Simulation summary

crystal & symmetry & system & functional & average lattice thermal conductivity at room temperature (r2SCAN+rVV10) [W/(m K)] & lattice thermal conductivity along the least conductive direction at room temperature (BTE, r2SCAN) [W/(m K)] & ratio of κ$_{L}$ in the most conductive direction to that in the least conductive at room temperature (Boltzmann transport, r²SCAN) & r2SCAN BTE mode-averaged phonon linewidth normalized by frequency at room temperature [%] & off-diagonal fraction κ$_{OD}$/κ$_{L}$ at room temperature (BTE, r2SCAN) [%] \\
\hline
AlSiS$_{3}$ & R-3, no. 148 & temperature: 300 & Boltzmann equation in r²SCAN+rVV10 & 13.4 & 2.69 & 6.95 & 1.11 & 1.83 \\